Computed values

[optB88-vdW] cubic SnCoMn2 [No. 216], +1.2% uniaxial strain parallel to [111]: mean density of states in a window of roughly ±0.2 eV centred on E_F = 1.400 states/eV per atom, average band velocity magnitude at E_F = 2.016 10⁵ m/s, spin polarization near the Fermi level = -58.60 %, highest spin moment of any atom = 3.155 μB
[DFT-LDA] trigonal Ge3SSe3Te2 [No. 156], biaxial ε_∥ = -2.4%, (0001) plane: mean density of states in a window of roughly ±0.2 eV centred on E_F = 0.520 states/eV per atom
[HSEsol] rhombohedral AuBa2 [No. 166]: mean density of states in a window of roughly ±0.2 eV centred on E_F = 0.823 states/eV per atom, average band velocity magnitude at E_F = 4.260 10⁵ m/s
[r2SCAN meta-GGA] hexagonal RuHfSi [No. 189]: mean density of states in a window of roughly ±0.2 eV centred on E_F = 0.391 states/eV per atom
[r2SCAN+D3(BJ)] NaGaSTe [P-3m1]: mean density of states in a window of roughly ±0.2 eV centred on E_F = 0.720 states/eV per atom
[DFT-LDA] trigonal In3NAs2 [No. 156], biaxial ε_∥ = +1%, (10-10) plane: mean density of states in a window of roughly ±0.2 eV centred on E_F = 0.136 states/eV per atom, energy difference ΔE with respect to the unstrained lattice = 1.656 meV atom⁻¹, average of the two in-plane principal stresses (tension taken as positive) = 1.164 GPa
[BLYP] W2Pt4Ni3 [C2/m]: mean density of states in a window of roughly ±0.2 eV centred on E_F = 0.476 states/eV per atom
[DFT (PBEsol)] hexagonal Al3MnTiHf2 [No. 183], -1% uniaxial strain parallel to [11-20]: mean density of states in a window of roughly ±0.2 eV centred on E_F = 0.747 states/eV per atom, spin polarization near the Fermi level = 30.67 %, highest spin moment of any atom = 1.575 μB, energy difference ΔE with respect to the unstrained lattice = 0.979 meV atom⁻¹, uniaxial stress (tension positive) = -1.935 GPa
[DFT (PBEsol)] monoclinic Zr4CO3 [No. 10]: mean density of states in a window of roughly ±0.2 eV centred on E_F = 0.329 states/eV per atom, G_VRH = 131.4 GPa, polycrystalline Young's modulus (Hill) = 329.5 GPa, VRH Poisson's ratio = 0.253, aggregate compressional wave velocity V_P = 7.364 km/s, polycrystalline transverse sound velocity = 4.233 km/s
[HSE12s] tetragonal BiY4Te3 [No. 139], (100) surface, slab thickness = 12.2 Å: mean density of states in a window of roughly ±0.2 eV centred on E_F = 0.458 states/eV per atom
[DFT (PBEsol)] tetragonal In5Pd4Fe [No. 123]: mean density of states in a window of roughly ±0.2 eV centred on E_F = 0.589 states/eV per atom, spin polarization near the Fermi level = -41.83 %, highest spin moment of any atom = 1.969 μB, magneto-crystalline anisotropy energy per atom (positive values indicate an easy axis) = -0.012 meV atom⁻¹, MAE density (easy axis if positive) = -0.111 MJ/m³, local orbital moment on the most magnetic species = 0.099 μB
[r2SCAN+D3(BJ)] trigonal PtSeTe [No. 164], -1.5% uniaxial strain parallel to [1-100]: mean density of states in a window of roughly ±0.2 eV centred on E_F = 0.352 states/eV per atom, energy difference ΔE with respect to the unstrained lattice = 1.886 meV atom⁻¹, uniaxial stress (tension positive) = -1.826 GPa